[PBEsol] Mg2La3LuO8 (Amm2): unit cell volume (28 atoms) = 360.3 Å³
[LDA] hexagonal CaInGe (P6_3/mmc, #194): volume of the conventional unit cell = 133.4 Å³, number of atoms in the cell = 6
[r2SCAN] orthorhombic MgTi3N4 (Cmmm, #65): cell volume (Z = 2) = 152.6 Å³
[r2SCAN-L] tetragonal Hf2SiGe (P4/mmm, #123): unit cell volume = 78.01 Å³, number of formula units Z = 1
[HSEsol] cubic EuB6 (Pm-3m, #221): cell volume = 71.26 Å³, number of atoms in the cell = 7, volume per atom = 10.18 Å³
[r2SCAN] Hg5SSe4 (R3m): volume of the conventional unit cell (hexagonal axes, 30 atoms) = 869.0 Å³
[PBEsol] monoclinic MgBe3H4F4 (C2, #5): unit cell volume = 294.6 Å³, number of atoms in the cell = 24, volume per atom = 12.27 Å³
[PBE] orthorhombic ZrTaMo (Cmmm, #65): cell volume = 225.9 Å³, number of atoms in the cell = 12
[r2SCAN+rVV10] trigonal PdAuPtSn2 (P3m1, #156): unit cell volume (Z = 1) = 96.64 Å³
[r2SCAN] monoclinic AgCuIn2S4 (Pc, #7): volume of the unit cell (Z = 2) = 365.8 Å³
[r2SCAN] chalcopyrite ZnSnAs2 (I-42d): unit cell volume = 404.7 Å³, number of atoms in the cell = 16
[r2SCAN] CdHgTe2 (Pmn21): cell volume V = 297.4 Å³, number of atoms in the cell = 8, volume per atom = 37.17 Å³
[PBEsol] rhombohedral Li3MgPd2Si2 (R3m, #160): cell volume V (hexagonal axes, 24 atoms) = 321.8 Å³
[r2SCANh] triclinic K2InH2(BH4) (P-1, #2): cell volume V = 670.0 Å³, number of atoms in the cell = 40
[PBE+U] orthorhombic Ba4Sc2Fe2O9 (Fmmm, #69): unit cell volume = 1140 Å³, number of atoms in the cell = 68
[HSEsol] orthorhombic InAsO3 (Pnma, #62): unit cell volume = 242.2 Å³, number of atoms in the cell = 20
[r2SCAN] rhombohedral CaCu2In (R-3m, #166): volume of the conventional unit cell (hexagonal axes) = 252.0 Å³, number of formula units Z = 3
[HSE06] Lu2BiO3F3 (Cm): unit cell volume = 244.6 Å³, number of formula units Z = 2
[r2SCAN+U] cubic Ba6NpO8 (Fm-3m, #225): unit-cell volume = 1301 Å³, number of formula units Z = 4
[r2SCAN+rVV10] C6H12N2O2S (P-1): conventional cell volume (46 atoms) = 380.9 Å³
[vdW-DF-cx] tetragonal Ta2Se (P4/nmm, #129): volume of the unit cell = 110.9 Å³, number of atoms in the cell = 6
[r2SCAN] cubic K2UBr6 (Fm-3m, #225): unit cell volume = 1299 Å³, number of atoms in the cell = 36
[PBE+D3(BJ)] trigonal MgCd2Cl6 (P-31m, #162): volume of the unit cell = 217.3 Å³, number of formula units Z = 1
[r2SCAN] cubic LaBi3 (Pm-3m, #221): volume of the conventional unit cell (Z = 1) = 125.8 Å³
[r2SCAN] hexagonal RbHfBr3 (P6_3/mmc, #194): unit cell volume (10 atoms) = 313.8 Å³, volume per atom = 31.38 Å³
[PBEsol] Hf6GeBi2 (P-6): unit cell volume = 194.3 Å³, number of atoms in the cell = 9
[revPBE+D3] triclinic KAg2SbS3 (P-1, #2): unit-cell volume = 655.8 Å³, number of atoms in the cell = 28
[rev-vdW-DF2] monoclinic Sb2Te3 (C2/m, #12): unit cell volume (Z = 4) = 650.2 Å³
[r2SCAN] rhombohedral MoWPt6Ge8 (R3, #146): conventional cell volume (hexagonal axes) = 754.9 Å³, number of formula units Z = 3
[r2SCAN] tetragonal SrZnO (P4/nmm, #129): cell volume (Z = 2) = 101.8 Å³
[PBEsol] L10 VIr (P4/mmm): unit cell volume (Z = 1) = 26.91 Å³
[r2SCAN+rVV10] hexagonal RbAgPo (P6_3/mmc, #194): volume of the unit cell = 213.7 Å³, number of formula units Z = 2, volume per atom = 35.61 Å³